Cs3Na3CdBr8 (R-3m, no. 166) by r2SCAN+rVV10 -> 5p-projected electron count per Cs site in the occupied bands 6.0, mean energy of the filled cesium 5p states measured from the valence band edge -6.74 eV, 4d-projected electron count per Cd site in the occupied bands 10, mean energy of the filled cadmium 4d states measured from the valence band edge -6.63 eV, 4p-projected electron count per Br site in the occupied bands 5.7, mean energy of the filled bromine 4p states measured from the valence band edge -0.75 eV
K5CaTaP4 (Cc, no. 9) by r2SCAN+rVV10 -> distance to the convex hull 0.0 meV/atom, E_coh 3.43 eV atom⁻¹, crystal density 2.75 g/cm^3, spin-orbit-corrected formation energy per atom -0.762 eV atom⁻¹
MgPdAs (I4/mmm) by isotropic Eliashberg theory in r2SCAN -> superconducting critical temperature Tc (isotropic Migdal–Eliashberg, r2SCAN) 0.0 K
uranium dioxide (UO2) (Fm-3m, no. 225) by PBE+D3 -> formation energy -3.24 eV atom⁻¹ [measured: formation enthalpy = -1100 kJ/mol (298 K)]
Hf2Rh5P (Pbam, no. 55) by r2SCAN -> Im ε_inter at ħω = 0.5 eV 46, Im ε_inter at ħω = 0.75 eV 44, Im ε_inter at ħω = 1 eV 27, Im ε_inter at ħω = 1.25 eV 29, Im ε_inter at ħω = 1.5 eV 30, Im ε_inter at ħω = 2 eV 25
rock-salt tin selenide, biaxial ε∥ = +1.5%, (111) plane by PBEsol -> cell parameter a 5.975 Å, crystal density 6.159 g/cm^3, average nearest-neighbor distance 2.988 Å, shortest bond length from Se to its first coordination sphere 2.988 Å, distance from Se to its farthest first-shell neighbor 2.988 Å, out-of-plane strain ε⊥ for the (111) orientation -1.624 % [measured: unstrained SnSe (Pnma): density = 6.179 g/cm³; unstrained SnSe (halite, Fm-3m): a = 6.02 Å (298 K)]
La2Co4GaGe3 (P-4m2, no. 115) by r2SCAN -> La 5d PDOS at EF (states/eV/La atom) 0.64, La 4f PDOS at EF (states/eV/La atom) 0.099, Co 3d PDOS at EF (states/eV/Co atom) 0.87, Ga 4s PDOS at EF (states/eV/Ga atom) 0.031, Ga 4p PDOS at EF (states/eV/Ga atom) 0.45, Ge 4s PDOS at EF (states/eV/Ge atom) 0.030
copper(II) bromide (CuBr2) (C2/m, no. 12) by r2SCAN+U+rVV10 -> Br quadrupolar coupling constant CQ (absolute value) 191 MHz, highest zero-field quadrupole resonance frequency of the Br nuclei 96.5 MHz
NbTcS4 (Pm, no. 6) by r2SCAN+rVV10 -> calculated monolayer bandgap Eg 0.92 eV, calculated minimum direct band gap of the monolayer 1.47 eV
RbCuZrS3 (Cmcm, no. 63) by r2SCANh -> net spin moment 0.00 μB/atom
Zn29PtTe24S6 (C2, no. 5) by HSEsol -> crystal density 5.70 g/cm^3, signed distance to the hull of all other phases (positive above) 64 meV/atom
magnesium nitride (Mg3N2) (P63/mmc, no. 194), biaxial ε∥ = -0.75%, (0001) plane by LDA -> wavenumber of the lowest-lying optical phonon at the Brillouin zone centre (negative if imaginary) 139.1 1/cm